With r²SCAN+rVV10, we obtain for VMo2O6 (P4_2/mnm, No. 136) a max. atomic moment of 1.12 μB, a saturation magnetisation μ_0M_s of 0.00 T, a Fermi-level spin polarization magnitude of 0.00 % and an energy of the lowest non-ferromagnetic order relative to the ferromagnetic state of -20 meV per magnetic atom.
Calculations on B1 yttrium monocarbide with r²SCAN, at 300 K with vibrations yield a phonon-corrected volume V at 300 K from the r2SCAN meta-GGA of 16.61 Å³ per atom.
With r²SCAN with HSE06 band edges, we obtain for antisite phosphorus on the aluminum sublattice (P_Al) in GaAl2P3 (Cc, No. 9) (site at 0.5 0.08 0.5, multiplicity 4, Wyckoff letter a) a zero-phonon line (ZPL) for hole capture at q = +1 of 1.26 eV, a relaxation energy for hole capture in charge state +1 of 0.30 eV, an avg. phonon energy (h⁺ capture at q = +1) of 35 meV, a lower limit of the Huang-Rhys parameter for hole capture at q = +1 of 8.4, a classical barrier for nonradiative hole capture in charge state +1 of 0.79 eV and a luminescence band maximum for radiative capture of a hole by the defect with charge +1 of 0.97 eV.
Calculations on CaAg2F8 (I422, No. 97) with r²SCAN + spin-orbit coupling yield an intrinsic Seebeck coefficient along the a axis at 900 K of 475 uV/K and a thermopower S (undoped, c direction, 900 K) of -781 uV/K.
With DFT (r2SCAN), we obtain for Y2Ag4Zn3 (Fmmm, No. 69) a real part of the dielectric function at 633 nm of -8.1 and an absorptive part ε2 of the complex permittivity for 633 nm light of 11.
Calculations on Pd12AuIn3 (P4/mmm) with DFT (r2SCAN) yield an electronic density of states at the Fermi level N(EF) of 0.69 per eV per atom.
With r²SCAN+rVV10, we obtain for TeBrO3F5 (P21/c) a distance to the convex hull of 131 meV per atom, a cohesive energy Ec of 2.95 eV per atom, a mass density of 4.01 g/cm³ and a formation energy E_f calculated with spin–orbit coupling (SOC) of -1.243 eV per atom.
Calculations on PtNiSi2 (Pm, No. 6) with DFT (r2SCAN) yield a density of states N(E) averaged over approximately EF ± 0.4 eV of 0.273 states/eV per atom.